Q: What does a learned potential, quasi-harmonic to first order, at constant pressure, on a structure that the potential relaxed and DFT didn't give for HoPd5Ge3 [Amm2]?
A: The heat capacity at constant pressure at 300 K by a learned potential is 221.4 J/(mol K).